crystal	space group	functional	CIELAB lightness	CIELAB a* (+ red, − green)	CIE b*	colour coordinate C* (CIELAB)
monoclinic Ga4Hf3Zn2	C2/m, monoclinic	DFT (r2SCAN)	76	1	2	3
Li2Pr2Ge3	Cmcm	DFT (r2SCAN)	75	-1	3	3
orthorhombic Ge2NiPt	Pmn2_1, orthorhombic	DFT (r2SCAN)	78	0.00	3	3
orthorhombic Ni2W	Immm, orthorhombic	DFT (r2SCAN)	81	1	-3	3
monoclinic CuIn	C2/m, monoclinic	DFT (r2SCAN)	89	-2	1	2
monoclinic Al4Cu2Sc3	C2/m, monoclinic	DFT (r2SCAN)	74	2	10	11
tetragonal B2Mg2Rh5Si	P4/mbm, tetragonal	DFT (r2SCAN)	74	-2	6	6
Ta12V	R-3m	DFT (r2SCAN)	82	0.00	3	3
TiNi	P-3	DFT (r2SCAN)	73	3	-6	7
tetragonal Pt3ScSi4Y2	P-4m2, tetragonal	DFT (r2SCAN)	75	2	7	7
YFe5B2	Immm	DFT (r2SCAN)	79	1	0.00	1
orthorhombic Ag2BaPd	Cmcm, orthorhombic	DFT (r2SCAN)	73	3	4	5
orthorhombic Pd5PtZn6	Immm, orthorhombic	DFT (r2SCAN)	79	5	6	8
tetragonal MoRh2Ti3	P4/mmm, tetragonal	DFT (r2SCAN)	80	-1	6	6
γ-Ga	-	DFT (r2SCAN)	94	0.00	0.00	0.00
tetragonal AsCaPt	I4_1md, tetragonal	DFT (r2SCAN)	71	-5	3	6
Ag4AlSn	P4/mmm	DFT (r2SCAN)	89	-2	2	3
orthorhombic Ca5YZn6	Cmmm, orthorhombic	DFT (r2SCAN)	75	2	-8	8
tetragonal BBi2Nb4	I4/m, tetragonal	DFT (r2SCAN)	78	2	3	4
orthorhombic Ge6Nd2Zn3	Cmcm, orthorhombic	DFT (r2SCAN)	79	0.00	-3	3
LaIr	Pnma	DFT (r2SCAN)	82	1	1	1
tetragonal AgAu3Ba2Ga4	P-4m2, tetragonal	DFT (r2SCAN)	84	3	1	3
tetragonal HfPt5Zn4	P4/mmm, tetragonal	DFT (r2SCAN)	80	4	10	11
Cu2Ag3Au2	Cmmm	DFT (r2SCAN)	87	4	8	9
tetragonal AuIn2IrLi2Mg2	P-4m2, tetragonal	DFT (r2SCAN)	79	8	25	26
cubic MgMoRu2	Fm-3m, cubic	DFT (r2SCAN)	85	-1	-2	2
monoclinic As6Ge6Na	C2/m, monoclinic	DFT (r2SCAN)	66	0.00	-5	5
cubic FeMnNiSi	F-43m, cubic	DFT (r2SCAN)	77	-2	8	9
cubic N4Ti3V	Pm-3m, cubic	DFT (r2SCAN)	84	-7	26	27
monoclinic Al2CuLa2	C2/m, monoclinic	DFT (r2SCAN)	82	-1	0.00	1
orthorhombic GePt6Zn5	Immm, orthorhombic	DFT (r2SCAN)	79	3	10	10
Ca2Cu3ZnAs4	P-4m2	DFT (r2SCAN)	71	-3	-3	4